According to DFT-PBEsol, cubic GeTe (Fm-3m) has a cell volume of 206.0 Å³ and a number of formula units Z of 4.
According to DFT (LDA), magnesium tin nitride (P3m1, trigonal) has a cell volume of 54.29 Å³ and a number of atoms in the cell of 4.
According to MACE-MPA-0 (machine-learned potential), Al3PAs2 (I4/mmm, tetragonal) has a cell volume (Z = 2) of 211.6 Å³ and a volume per atom of 17.63 Å³.
According to SevenNet-l3i5 (machine-learned potential), cubic SrNbO3 has a cell volume (5 atoms) of 68.45 Å³.
At the PET-OMAD-S (machine-learned potential) level, molybdenum dinitride (Fd-3m, cubic) shows a cell volume of 612.7 Å³ and a number of atoms in the cell of 24.
At the PET-OMAD-S (machine-learned potential) level, TaNbO5 (Pm) shows a cell volume (Z = 1) of 96.41 Å³.
According to DFT-PBE, gadolinium disulfide (P2_1/c, monoclinic) has a cell volume (12 atoms) of 249.0 Å³ and a volume per atom of 20.75 Å³.
At the r2SCAN+rVV10 level, Ag2Nb3O7F3 (Cc, monoclinic) shows a cell volume of 797.4 Å³ and a number of atoms in the cell of 60.
At the AM05 level, rubidium hexafluoromanganate(IV) (Fm-3m, cubic) shows a cell volume of 639.0 Å³ and a number of atoms in the cell of 36.
According to DFT-PBEsol, Ga6P5As (Pmm2, orthorhombic) has a cell volume (12 atoms) of 246.1 Å³.
At the DFT-HSE06 level, the platinum palladium silicide PtPdSi4 (P4/mmm, tetragonal) shows a cell volume of 94.87 Å³ and a number of formula units Z of 1.
At the DFT-r2SCAN level, the erbium nickel boride ErNiB4 (I4/mmm, tetragonal) shows a cell volume (Z = 8) of 471.4 Å³ and a volume per atom of 9.820 Å³.